Rb2AgRhF6 (Fm-3m, cubic) by OFR2 => volume of the unit cell 638.6 Å³, number of formula units Z 4
LuYAl2O6 (R32) by GGA-PBE => volume of the unit cell (hexagonal axes, 30 atoms) 306.1 Å³
LaCd3Al2 (P6/mmm, hexagonal) by HSE12s+SOC => volume of the unit cell (6 atoms) 138.5 Å³
Ti2RhPtAg2Al2 (P-4m2) by r²SCAN+SOC => volume of the unit cell (Z = 1) 123.1 Å³
CaLa2MgO (P4/mmm, tetragonal) by r²SCAN+rVV10 => volume of the unit cell 129.0 Å³, number of formula units Z 1
TlAsO2 (Pbcm, orthorhombic) by r²SCAN+rVV10 => volume of the unit cell (Z = 4) 297.1 Å³
Sc2O3 (C2/m, monoclinic) by rigid-ion Morse (force field) => volume of the unit cell 243.7 Å³, number of formula units Z 4
In4S4TeSe (Imm2) by r²SCAN+D3(BJ) => volume of the unit cell 613.7 Å³, number of atoms in the cell 20, volume per atom 30.68 Å³
LuScInF7 (Amm2, orthorhombic) by r²SCAN+rVV10 => volume of the unit cell 302.2 Å³, number of atoms in the cell 20
SmCoIn5 (P4/mmm, tetragonal) by r²SCAN => volume of the unit cell (7 atoms) 156.4 Å³
BiLaO3 (R3c, rhombohedral) by PET-OMat-S (machine-learned potential) => volume of the unit cell (hexagonal axes, 30 atoms) 525.4 Å³, volume per atom 17.51 Å³
ZrZn12 (I4/mmm) by r²SCAN => volume of the unit cell (26 atoms) 378.6 Å³
Ca2Cu2PAs (P-6m2, hexagonal) by r²SCAN+SOC => volume of the unit cell 114.5 Å³, number of formula units Z 1, volume per atom 19.09 Å³
BeCN2 (Fmm2, orthorhombic) by r²SCAN => volume of the unit cell 189.1 Å³, number of formula units Z 4, volume per atom 11.82 Å³
LiBe3O2F3 (I-4m2, tetragonal) by r²SCAN => volume of the unit cell (Z = 2) 145.3 Å³
CaZnPH (P3m1, trigonal) by r²SCAN => volume of the unit cell 63.28 Å³, number of atoms in the cell 4